Computed values

[r2SCAN] Ta1 Ti2 Zn2 in I4/mmm, No. 139: resistivity times mean free path along worst axis = 37.2 ×10⁻¹⁶ Ω m²
[r2SCAN] Al1 B2 Ir5 Mg2 in P4/mbm, No. 127: resistivity times mean free path along worst axis = 23.7 ×10⁻¹⁶ Ω m²
[r2SCAN] Sc3 Si4 Y2 in P2_1/c, No. 14: resistivity times mean free path along worst axis = 41.4 ×10⁻¹⁶ Ω m²
[r2SCAN] Mo1 Pd2 Pt3 in Cmmm, No. 65: resistivity times mean free path along worst axis = 16.2 ×10⁻¹⁶ Ω m²
[r2SCAN] ordered SrGa0.25Al0.75 in Pmm2, No. 25: resistivity times mean free path along worst axis = 54.5 ×10⁻¹⁶ Ω m²
[r2SCAN] Ag1 C1 Ti1 Zr2 in P4/mmm, No. 123: resistivity times mean free path along worst axis = 18.7 ×10⁻¹⁶ Ω m²
[r2SCAN] Al3 Co4 Ti2 in P-3m1, No. 164: resistivity times mean free path along worst axis = 22.4 ×10⁻¹⁶ Ω m², spin polarisation of current = 55 %
[r2SCAN] PdPt7Cu4 in P-3m1: resistivity times mean free path along worst axis = 13.5 ×10⁻¹⁶ Ω m², spin polarisation of current = 0.0 %
[r2SCAN+rVV10] Ag1 Br9 Cs3 Tl2 in P-3m1, No. 164: resistivity times mean free path along worst axis = 139 ×10⁻¹⁶ Ω m²
[r2SCAN] Al3 Co1 Pd2 in P4/mmm, No. 123: resistivity times mean free path along worst axis = 30.5 ×10⁻¹⁶ Ω m²
[r2SCAN] Cu2 In1 Yb2 in P4/mbm, No. 127: resistivity times mean free path along worst axis = 15.3 ×10⁻¹⁶ Ω m²
[r2SCAN] Co1 Fe3 Pt4 in Pmma, No. 51: resistivity times mean free path along worst axis = 13.1 ×10⁻¹⁶ Ω m², spin polarisation of current = 69 %
[r2SCAN] Au4 La1 Sc1 Zn2 in R-3m, No. 166: resistivity times mean free path along worst axis = 24.8 ×10⁻¹⁶ Ω m²
[r2SCAN] Hf1 Pd4 Pt4 in I4/mmm, No. 139: resistivity times mean free path along worst axis = 8.80 ×10⁻¹⁶ Ω m²
[r2SCAN] Al2 Co1 Ti6 in P-62m, No. 189: resistivity times mean free path along worst axis = 24.7 ×10⁻¹⁶ Ω m², spin polarisation of current = -6 %
[r2SCAN] Ga1 Sc4 Zn1 in P2_1/m, No. 11: resistivity times mean free path along worst axis = 32.5 ×10⁻¹⁶ Ω m²
[r2SCAN] Sc5AgAl4 in P4/mmm: resistivity times mean free path along worst axis = 64.1 ×10⁻¹⁶ Ω m²
[r2SCAN] ordered YCu2Ga1.5Al0.5 in P-4m2, No. 115: resistivity times mean free path along worst axis = 12.7 ×10⁻¹⁶ Ω m²
[r2SCAN] Au4 Ca1 Mg1 Zn2 in R-3m, No. 166: resistivity times mean free path along worst axis = 19.9 ×10⁻¹⁶ Ω m²
[r2SCAN] Sc5Pd6Zn in Immm: resistivity times mean free path along worst axis = 14.5 ×10⁻¹⁶ Ω m²
[r2SCAN] Ca2 Ir1 N2 in I4/mmm, No. 139: resistivity times mean free path along worst axis = 36.7 ×10⁻¹⁶ Ω m²
[r2SCAN] In2 Sn2 Sr3 in Immm, No. 71: resistivity times mean free path along worst axis = 263 ×10⁻¹⁶ Ω m²
[r2SCAN] Ga6 Rh5 Ru1 in Immm, No. 71: resistivity times mean free path along worst axis = 25.6 ×10⁻¹⁶ Ω m²
[r2SCAN] MgPd6Zn in P4/mmm: resistivity times mean free path along worst axis = 8.51 ×10⁻¹⁶ Ω m²
[r2SCAN] Pd2 Se3 Sn1 in P-3m1, No. 164: resistivity times mean free path along worst axis = 21.1 ×10⁻¹⁶ Ω m²
[r2SCAN] Ga1 N2 Sc4 Sn1 in P-6m2, No. 187: resistivity times mean free path along worst axis = 63.4 ×10⁻¹⁶ Ω m²
[r2SCAN] SrC8 in P6/mmm: resistivity times mean free path along worst axis = 78.1 ×10⁻¹⁶ Ω m²
[r2SCAN] Al1 Ba2 Mg6 Zn1 in R-3m, No. 166: resistivity times mean free path along worst axis = 54.5 ×10⁻¹⁶ Ω m²
[r2SCAN] Pd9 Sc2 Sn1 in P4/mmm, No. 123: resistivity times mean free path along worst axis = 21.6 ×10⁻¹⁶ Ω m²
[r2SCAN] As3 Ba2 Mn1 Pd4 in P-4m2, No. 115: resistivity times mean free path along worst axis = 56.3 ×10⁻¹⁶ Ω m²
[r2SCAN] Hf3 N6 Sc1 Y2 in C2/m, No. 12: resistivity times mean free path along worst axis = 14.2 ×10⁻¹⁶ Ω m²
[r2SCAN] Ge1 Nb1 Zr1 in P4/nmm, No. 129: resistivity times mean free path along worst axis = 27.9 ×10⁻¹⁶ Ω m²